Calculated properties

Ti₃Mn₂Pt (P4/mmm) by r²SCAN => shear modulus 83.3 GPa, Young's modulus 219 GPa, Poisson ratio 0.32, density 8.97 g/cm³, hydrostatic bulk modulus 201 GPa, universal anisotropy index 0.43
YHfONS (P3m1) by r²SCAN => shear modulus 76 GPa, Young's modulus 195 GPa
MgTiPd₂Cu₂Al₂ (P-4m2) by r²SCAN => shear modulus 53.0 GPa, Young's modulus 140 GPa, Poisson ratio 0.32, density 6.72 g/cm³, hydrostatic bulk modulus 134 GPa, universal anisotropy index 1.7
Hg₃Te₂Se (Imm2) by r2SCAN+rVV10 => shear modulus 13 GPa, Young's modulus 36 GPa
Lu₁₁Y₅O₂₄ (C2) by r²SCAN => shear modulus 72.0 GPa, Young's modulus 188 GPa, Poisson ratio 0.30, density 8.05 g/cm³, hydrostatic bulk modulus 160 GPa, universal anisotropy index 0.10
Ag₆InAl (P4/mmm) by r²SCAN => shear modulus 23.7 GPa, Young's modulus 65.8 GPa, Poisson ratio 0.39, density 9.36 g/cm³, hydrostatic bulk modulus 99.7 GPa, universal anisotropy index 5.4
BaLaGa4 (Immm) by r²SCAN => shear modulus 39.8 GPa, Young's modulus 96.4 GPa, Poisson ratio 0.21, density 5.87 g/cm³, hydrostatic bulk modulus 54.5 GPa, universal anisotropy index 0.07
Sr₂Pt₂Al (C2/c) by r²SCAN => shear modulus 33.5 GPa, Young's modulus 86.8 GPa, Poisson ratio 0.30, density 8.28 g/cm³, hydrostatic bulk modulus 70.8 GPa, universal anisotropy index 0.15
BaCaAuBi (F-43m) by r2SCAN+rVV10 => shear modulus 11.1 GPa, Young's modulus 30.4 GPa, Poisson ratio 0.37, density 7.73 g/cm³, hydrostatic bulk modulus 40.1 GPa, universal anisotropy index 4.8
Sr₂Pb(AsO₄)₂ (R-3m) by PBEsol => shear modulus 40 GPa, Young's modulus 104 GPa
Y(SeO3)F (P-1) by r²SCAN => shear modulus 24.4 GPa, Young's modulus 59.9 GPa, Poisson ratio 0.23, density 3.98 g/cm³, hydrostatic bulk modulus 23.2 GPa, universal anisotropy index 11
C₁₁H₁₅Cl₂NO₂ (P2₁) by r2SCAN+rVV10 => shear modulus 4.7 GPa, Young's modulus 12.3 GPa, Poisson ratio 0.33, density 1.45 g/cm³, hydrostatic bulk modulus 10.6 GPa, universal anisotropy index 1.3